| Formula | Theory | Remark | Real part of the refractive index at 1550 nm |
|---|---|---|---|
| amorphous Ge11Sb10Te79 | r2SCAN with HSE06's shift | a learned potential made the glass | 4.692 |
| amorphous Ge29Se65Te6 | r2SCAN with HSE06's shift | a learned potential made the glass | 2.588 |
| amorphous Te0.3Ge0.28As0.22Sb0.2 | r2SCAN with HSE06's shift | a learned potential made the glass | 5.193 |